| compound | space group | functional | remark | result |
|---|---|---|---|---|
| BaYAuSe3 | Cmcm | HSE06 with spin–orbit coupling | - | undoped Seebeck coefficient (b, 900 K) -196 μV/K; undoped Seebeck coefficient (c, 900 K) 429 μV/K |
| Ba4SrSn5O15 | P4/mmm, No. 123 | r²SCAN with spin–orbit coupling | - | undoped Seebeck coefficient (900 K) -774 μV/K |
| silicon ditelluride | P21/c, No. 14 | r²SCAN with spin–orbit coupling | The undoped crystal's own electrons and holes change the coefficient by 10 μV/K or more up to 10¹⁸ per cm³ at 900 K, and the second set's often at heavier doping and lower temperature too. Those values hang on the gap, and on giving electrons and holes the same relaxation time. r2SCAN usually makes a gap too narrow. HSE06 gives these bands a gap of 1.17 eV | undoped Seebeck coefficient (600 K) -155 μV/K; undoped Seebeck coefficient (900 K) -161 μV/K |
| rock-salt lead monoselenide | - | r²SCAN with spin–orbit coupling | The undoped crystal's own electrons and holes change the coefficient by 10 μV/K or more up to 10¹⁸ per cm³ at 300 K, up to 10¹⁹ at 600 K and up to 10²⁰ at 900 K, and the second set's often at heavier doping and lower temperature too. Those values hang on the gap, and on giving electrons and holes the same relaxation time. r2SCAN usually makes a gap too narrow. HSE06 gives these bands a gap of 0.14 eV | undoped Seebeck coefficient (300 K) -6 μV/K; undoped Seebeck coefficient (600 K) -7 μV/K; undoped Seebeck coefficient (900 K) -1 μV/K |
| beta-plumbic oxide | - | r²SCAN with spin–orbit coupling | The undoped crystal's own electrons and holes change the coefficient by 10 μV/K or more up to 10²⁰ per cm³ at 300 K, up to 10²¹ at 600 K and up to 10²¹ at 900 K, and the second set's often at heavier doping and lower temperature too. Those values, of which some even have their sign reversed, hang on the overlap, and on giving electrons and holes the same relaxation time. r2SCAN can close a real gap. HSE06 gives these bands a gap of 0.07 eV | undoped Seebeck coefficient (300 K) -25 μV/K; undoped Seebeck coefficient (600 K) -22 μV/K; undoped Seebeck coefficient (900 K) -20 μV/K |
| vacancy-ordered double perovskite Rb2PdBr6 | Fm-3m | r²SCAN with spin–orbit coupling | The undoped crystal's own electrons and holes change the coefficient by 10 μV/K or more up to 10¹⁹ per cm³ at 600 K and up to 10²⁰ at 900 K, and the second set's often at heavier doping and lower temperature too. Those values, of which some even have their sign reversed, hang on the gap, and on giving electrons and holes the same relaxation time. r2SCAN usually makes a gap too narrow. HSE06 gives these bands a gap of 1.22 eV | undoped Seebeck coefficient (300 K) -486 μV/K; undoped Seebeck coefficient (600 K) -253 μV/K; undoped Seebeck coefficient (900 K) -182 μV/K |
| AgGa3As2Se2 | P-4m2 | r²SCAN with spin–orbit coupling | The undoped crystal's own electrons and holes change the coefficient by 10 μV/K or more up to 10¹⁸ per cm³ at 600 K and up to 10¹⁹ at 900 K, and the second set's often at heavier doping and lower temperature too. Those values, of which some even have their sign reversed, hang on the gap, and on giving electrons and holes the same relaxation time. r2SCAN usually makes a gap too narrow. HSE06 gives these bands a gap of 0.87 eV | undoped Seebeck coefficient (300 K) -534 μV/K; undoped Seebeck coefficient (600 K) -272 μV/K; undoped Seebeck coefficient (900 K) -185 μV/K |
| BiSe2 | C2/m | HSE06 with spin–orbit coupling | - | undoped Seebeck coefficient (third, 300 K) 159 μV/K; undoped Seebeck coefficient (third, 600 K) 94 μV/K; undoped Seebeck coefficient (third, 900 K) 55 μV/K |
| K2NaInP2 | Ibam, No. 72 | r²SCAN with spin–orbit coupling | - | undoped Seebeck coefficient (a, 900 K) -629 μV/K; undoped Seebeck coefficient (b, 900 K) -958 μV/K; undoped Seebeck coefficient (c, 900 K) -793 μV/K |
| tetradymite Bi2Te2S | - | HSE06 with spin–orbit coupling | - | undoped Seebeck coefficient (a, 300 K) -212 μV/K; undoped Seebeck coefficient (a, 600 K) -112 μV/K; undoped Seebeck coefficient (c, 300 K) 131 μV/K; undoped Seebeck coefficient (c, 600 K) 177 μV/K; undoped Seebeck coefficient (c, 900 K) 222 μV/K |
| WMo2Te2Se4 | P3m1, No. 156 | HSE06 with spin–orbit coupling | - | undoped Seebeck coefficient (a, 600 K) -387 μV/K; undoped Seebeck coefficient (a, 900 K) -240 μV/K |
| zirconium diarsenide | Pnma, No. 62 | r²SCAN with spin–orbit coupling | The undoped crystal's own electrons and holes change the coefficient by 10 μV/K or more up to 10²⁰ per cm³ at 300 K, up to 10²¹ at 600 K and up to 10²¹ at 900 K, and the second set's often at heavier doping and lower temperature too. Those values, of which some even have their sign reversed, hang on the overlap, and on giving electrons and holes the same relaxation time. r2SCAN can close a real gap. HSE06 gives these bands no gap | undoped Seebeck coefficient (c, 300 K) -17 μV/K; undoped Seebeck coefficient (c, 600 K) -16 μV/K; undoped Seebeck coefficient (c, 900 K) -15 μV/K |
| ordered ZnTe0.2Se0.8 | R3m, No. 160 | HSE06 with spin–orbit coupling | - | undoped Seebeck coefficient (a, 600 K) -258 μV/K; undoped Seebeck coefficient (a, 900 K) -203 μV/K; undoped Seebeck coefficient (c, 600 K) -1094 μV/K; undoped Seebeck coefficient (c, 900 K) -778 μV/K |
| MgZnTe2 | P3m1 | r²SCAN with spin–orbit coupling | - | undoped Seebeck coefficient (900 K) -622 μV/K |
| CuGaSeS | I212121 | r²SCAN with spin–orbit coupling | The undoped crystal's own electrons and holes change the coefficient by 10 μV/K or more up to 10¹⁸ per cm³ at 900 K, and the second set's often at heavier doping and lower temperature too. Those values hang on the gap, and on giving electrons and holes the same relaxation time. r2SCAN usually makes a gap too narrow. HSE06 gives these bands a gap of 1.72 eV | undoped Seebeck coefficient (600 K) -545 μV/K; undoped Seebeck coefficient (900 K) -363 μV/K |
| RuGa3 | P42/mnm | HSE06 with spin–orbit coupling | - | undoped Seebeck coefficient (a, 600 K) 349 μV/K; undoped Seebeck coefficient (a, 900 K) 298 μV/K; undoped Seebeck coefficient (c, 600 K) 368 μV/K; undoped Seebeck coefficient (c, 900 K) 300 μV/K |
| BaAg2SnSe2S2 | C2 | HSE06 with spin–orbit coupling | - | undoped Seebeck coefficient (600 K) -157 μV/K; undoped Seebeck coefficient (900 K) -78 μV/K |
| cobalt sulfoantimonide | Pbca, No. 61 | r²SCAN with spin–orbit coupling | The undoped crystal's own electrons and holes change the coefficient by 10 μV/K or more up to 10¹⁹ per cm³ at 600 K and up to 10²⁰ at 900 K, and the second set's often at heavier doping and lower temperature too. Those values, of which some even have their sign reversed, hang on the gap, and on giving electrons and holes the same relaxation time. r2SCAN usually makes a gap too narrow. HSE06 gives these bands a gap of 1.32 eV | undoped Seebeck coefficient (a, 300 K) -89 μV/K; undoped Seebeck coefficient (a, 600 K) -158 μV/K; undoped Seebeck coefficient (a, 900 K) -145 μV/K; undoped Seebeck coefficient (b, 300 K) -385 μV/K; undoped Seebeck coefficient (b, 600 K) -85 μV/K; undoped Seebeck coefficient (b, 900 K) -41 μV/K |
| SrAg2SiSe2S2 | C2, No. 5 | r²SCAN with spin–orbit coupling | The undoped crystal's own electrons and holes change the coefficient by 10 μV/K or more up to 10¹⁸ per cm³ at 900 K, and the second set's often at heavier doping and lower temperature too. Those values hang on the gap, and on giving electrons and holes the same relaxation time. r2SCAN usually makes a gap too narrow. HSE06 gives these bands a gap of 1.35 eV | undoped Seebeck coefficient (600 K) -164 μV/K; undoped Seebeck coefficient (900 K) -105 μV/K |
| V2Mo2O11 | R-3m, No. 166 | HSE06 with spin–orbit coupling | - | undoped Seebeck coefficient (900 K) -620 μV/K |
| AlSiP | P3m1, No. 156 | r²SCAN with spin–orbit coupling | - | undoped Seebeck coefficient (600 K) -280 μV/K; undoped Seebeck coefficient (900 K) -203 μV/K |
| BaSr2AsN | P4/mmm, No. 123 | r²SCAN with spin–orbit coupling | The undoped crystal's own electrons and holes change the coefficient by 10 μV/K or more up to 10¹⁹ per cm³ at 300 K, up to 10²⁰ at 600 K and up to 10²⁰ at 900 K, and the second set's often at heavier doping and lower temperature too. Those values, of which some even have their sign reversed, hang on the gap, and on giving electrons and holes the same relaxation time. r2SCAN usually makes a gap too narrow. HSE06 gives these bands a gap of 0.50 eV | undoped Seebeck coefficient (a, 300 K) -162 μV/K; undoped Seebeck coefficient (a, 600 K) -183 μV/K; undoped Seebeck coefficient (a, 900 K) -187 μV/K; undoped Seebeck coefficient (c, 300 K) -32 μV/K; undoped Seebeck coefficient (c, 600 K) 17 μV/K; undoped Seebeck coefficient (c, 900 K) 50 μV/K |
| In2TeSe4 | I4/m, No. 87 | r²SCAN with spin–orbit coupling | - | undoped Seebeck coefficient (a, 900 K) -674 μV/K; undoped Seebeck coefficient (c, 900 K) -851 μV/K |
| TiP2S6 | Fdd2, No. 43 | r²SCAN with spin–orbit coupling | - | undoped Seebeck coefficient (a, 900 K) 774 μV/K; undoped Seebeck coefficient (b, 900 K) 623 μV/K; undoped Seebeck coefficient (c, 900 K) 387 μV/K |